We ran r2SCAN on LaRhSe (space group P3m1, #156) and found that its 4p orbital population per Se atom (occupied states) is 4.3 and its centre of gravity of the occupied Se 4p states with respect to the Fermi energy is -4.79 eV.